DFT results

* SrGa2Ge2 in #62: DFT-r2SCAN resistivity times mean free path along worst axis 123 ×10⁻¹⁶ Ω m²
* hexagonal tungsten carbide, ruthenium substitutional on tungsten, 1 out of 18: PET-MAD-S 1.6 (machine-learned potential) substitution energy 1.70 eV
* Sn3Ge3Se2Te4 in #8: DFT-r2SCAN volume 29.1 Å³/atom
* Nb2VMn3 in P4/mmm: MACE-MPA-0 (machine-learned potential) volume 13.7 Å³/atom
* Mo on a BeTe(110) substrate: DFT-r2SCAN interface energy 1.68 J/m²
* Hg2Mo2O7 in P-1, at 300 K: DFT-r2SCAN lattice thermal conductivity within one 100 nm grain (a) 2.2 W/(m K), lattice thermal conductivity within one 100 nm grain (b) 1.6 W/(m K), lattice thermal conductivity within one 100 nm grain (c) 2.1 W/(m K)
* K4HI2Cl in #10: r2SCAN+rVV10 field gradient Vzz (H) -0.019 ×10²¹ V/m², field gradient's asymmetry (H) 0.07, quadrupole coupling size (H) 0.0013 MHz, highest NQR line (H) 0.001 MHz, field gradient Vzz (Cl) -1.51 ×10²¹ V/m², field gradient's asymmetry (Cl) 0.28
* ullmannite nickel antimony sulfide: DFT-r2SCAN elastic constant (C11) 191 GPa, elastic constant (C12) 57.5 GPa, elastic constant (C44) 51.0 GPa
* AlB2-type magnesium diboride, (11-22) face: DFT-PBEsol surface energy 2.08 J/m2
* Mg2CrSO8 in Amm2: DFT-PBEsol formation energy -2.14 eV/atom
* Dy4B4O11F2 in #15: DFT-r2SCAN electrons per atom (filled shells, Dy 5d) 1.1, band centre from the valence band top (filled shells, Dy 5d) -3.10 eV, electrons per atom (filled shells, B 2p) 1.0, band centre from the valence band top (filled shells, B 2p) -4.88 eV, electrons per atom (filled shells, O 2p) 4.9, band centre from the valence band top (filled shells, O 2p) -2.66 eV
* Hf2PtGa2 in C2/m, Y substituting for Hf (10-fold site), 1 in 12: SOGGA11 (remark: doubtful: it includes the strain energy of another functional's geometry) substitution energy -0.23 eV
* RbK3Zn2Sn2 in #6: r2SCAN shifted to the HSE06 gap refractive index at 589 nm (at 36° from c) 3.55, refractive index at 589 nm (along b) 4.52, refractive index at 589 nm (at 53° from a) 5.07
* CuAlTeS in Cc, F on S's site, in the growth that favours it most: r2SCAN with HSE06 band edges formation energy with Fermi level at valence band top (charge +1) 1.04 eV, formation energy with Fermi level at valence band top (charge 0) 2.67 eV, formation energy with Fermi level at valence band top (charge -1) 3.84 eV
* Y2H2SeS3 in #6, under uniaxial strain of -1.5% in the [010] direction: r2SCAN+D3(BJ) lattice constant a 5.514 Å, lattice constant b 3.992 Å, lattice constant c 7.902 Å, density 3.389 g/cm³, mean distance to the nearest neighbour 2.049 Å, shortest distance from Se to its first shell of neighbours 2.756 Å
* In2Ge2O7 in Fd-3m, Rh substituting for In, 1 in 8: HISS calculated widest gap near the Fermi level 3.566 eV, calculated gap between filled and empty levels 3.566 eV, net spin moment of the cell 2 μB, largest spin moment on one atom 1.424 μB; vs expt.: undoped In2Ge2O7 (C2/m): band gap = 4.43 eV